DFT results

When HgSbO2 in R-3m is calculated with SevenNet-0 (machine-learned potential) (remark: doubtful: it relaxed to a cell whose proportions differ from the given one's by over 8%), the cell volume (hexagonal axes, 12 atoms) is 291.4 Å³ and the volume per atom is 24.28 Å³. We ran r²SCAN+U+rVV10 on Fe7Sb10O18Br8 in P-1 and found that its cell volume V is 809.7 Å³ and its number of atoms in the cell is 43.